Simulation summary

According to r2SCAN+rVV10, cadmium iodide (P-3m1) (at 300 K) has a lattice thermal conductivity κL of 0.96 W m⁻¹ K⁻¹, an isotopically pure lattice thermal conductivity of 0.96 W m⁻¹ K⁻¹, a lattice contribution to the thermal conductivity with 100 nm grains of 0.81 W m⁻¹ K⁻¹, a thermal diffusivity of the lattice of 0.84 mm²/s, a CV of 1.14 MJ/(m³ K) and a heat-capacity-weighted anharmonic phonon linewidth as a percentage of frequency of 6.4.
According to r2SCAN, RbTi2(PO4)3 (R-3c) (at 600 K) has a lattice thermal conductivity κL of 1.6 W m⁻¹ K⁻¹, an isotopically pure lattice thermal conductivity of 1.6 W m⁻¹ K⁻¹, a lattice contribution to the thermal conductivity with 100 nm grains of 1.5 W m⁻¹ K⁻¹, a thermal diffusivity of the lattice of 0.58 mm²/s, a CV of 2.72 MJ/(m³ K) and a heat-capacity-weighted anharmonic phonon linewidth as a percentage of frequency of 7.8.